Computed values

DFT (PBEsol) predicts that Ag2HgSiTe4 in #121 has a volume of the conventional unit cell (16 atoms) of 489.7 Å³ and a volume per atom of 30.60 Å³.